Computed values

Q: What does r2SCAN give for NaSi in C2/c?
A: The unit cell volume is 749.1 Å³ and the number of formula units Z is 16.

Task: estimate the PBE+D3(BJ) result for 3R-niobium disulfide.
Answer: conventional cell volume (hexagonal axes, Z = 3) 166.5 Å³ and volume per atom 18.50 Å³